First-principles data

triclinic Li2CeMoF8 (space group #2)
functional: HSE06
largest magnitude of the magnetisation integrated over one Mo-centred atomic sphere: 1.75 μB
largest magnitude of the magnetisation integrated over one Ce-centred atomic sphere: 0.94 μB

rhombohedral Ni3Rh3Se8 (space group #166)
functional: HSE06
largest magnitude of the magnetisation integrated over one Ni-centred atomic sphere: 1.25 μB

monoclinic AuGe(PO4)2 (space group #12)
functional: HSE06
largest magnitude of the magnetisation integrated over one Au-centred atomic sphere: 0.48 μB

monoclinic iron(IV) fluoride (space group #14)
functional: HSE06
largest magnitude of the magnetisation integrated over one Fe-centred atomic sphere: 3.18 μB

monoclinic C12H16Cl3N8Ru (space group #15)
functional: HSE06
largest magnitude of the magnetisation integrated over one Ru-centred atomic sphere: 0.64 μB

triclinic BaSr3Co4O12 (space group #1)
functional: HSE06
largest magnitude of the magnetisation integrated over one Co-centred atomic sphere: 0.96 μB

LiY2PtO6 (space group P21/c)
functional: HSE06
largest magnitude of the magnetisation integrated over one Pt-centred atomic sphere: 0.36 μB
largest magnitude of the magnetisation integrated over one O-centred atomic sphere: 0.12 μB

K2CuF4 (space group I4/mmm)
functional: HSE06
largest magnitude of the magnetisation integrated over one Cu-centred atomic sphere: 0.83 μB

triclinic C26H18Br2Cl2CuN4O6S2 (space group #2)
functional: HSE06
largest magnitude of the magnetisation integrated over one Cu-centred atomic sphere: 0.70 μB

cubic Cu3WO6 (space group #205)
functional: HSE06
largest magnitude of the magnetisation integrated over one Cu-centred atomic sphere: 0.74 μB

calcite-type cobaltous carbonate
functional: HSE06
largest magnitude of the magnetisation integrated over one Co-centred atomic sphere: 2.66 μB

orthorhombic CaFe3Si2O8(OH) (space group #62)
functional: HSE06
largest magnitude of the magnetisation integrated over one Fe-centred atomic sphere: 3.79 μB
largest magnitude of the magnetisation integrated over one O-centred atomic sphere: 0.11 μB